Ba1 In1 Zn1 in #187 was studied in r2SCAN, where its Ba-5d N(EF) per eV per Ba atom equals 0.51, its Zn-3d N(EF) per eV per Zn atom equals 0.007, its In-5s N(EF) per eV per In atom equals 0.013 and its In-5p N(EF) per eV per In atom equals 0.72.
Within r2SCAN+rVV10, NbB2 (10-11) grown on La2SiO5 (010) is found to have a shortest interatomic distance across the interface of 1.47 Å and an interface dipole Δ of 1.16 eV.